Cs₆PtS₂ in Pnma
functional: r2SCAN+rVV10
net magnetic moment: 0.00 μB per formula unit

CrMn2Fe in Fm-3m
functional: PBEsol+SOC
remark: doubtful
total magnetization per formula unit: 4.16 μ_B

BiB₂O₃F₃ in P1
functional: r2SCAN meta-GGA
magnetic moment per formula unit: 0.00 μB

CoO₂ in I-42d
functional: r2SCAN+U+rVV10
total spin moment: 0.00 μB per formula unit

AsTeCl in P6₃mc
functional: HSE06+D3
total spin moment: 0.00 μB per formula unit

MnCoSb₂ in P-3m1
functional: r2SCAN meta-GGA
net moment per formula unit: 4.37 μB

Bi₂SiO₅ in C2/m
functional: r2SCAN meta-GGA
magnetic moment: 0.00 μB per formula unit

Y₅Ni₂Sb in I4/mcm
functional: DFT (PBEsol)
net moment: 0.00 μB/formula unit

LaPaTe4 in P21/m
functional: r2SCAN+rVV10
magnetic moment per formula unit: 0.00 μB

CdRuBr6 in C2
functional: r2SCAN+rVV10
magnetic moment: 0.00 μB/formula unit

Ca₄Sc₂Mn₂O₁₁ in P4/mmm
functional: r2SCAN meta-GGA
remark: not the ground state
magnetic moment: 6.00 μB per formula unit

Ba₂Sr₂BeO₅ in P-1
functional: r2SCAN meta-GGA
total magnetic moment: 0.00 μB/formula unit

TiSn₂O₄ in P4₂/mbc
functional: r2SCAN+rVV10
net magnetic moment: 0.00 μB per formula unit

NiSO4 in Cmcm
functional: optB88-vdW
remark: in its own antiferromagnetic order
net moment per formula unit: 0.00 μB

Zr₂₁S₈ in I4/m
functional: r2SCAN meta-GGA
net moment: 0.00 μB/formula unit

Na2TiTeO6 in R-3
functional: r2SCAN meta-GGA
magnetic moment: 0.00 μB per formula unit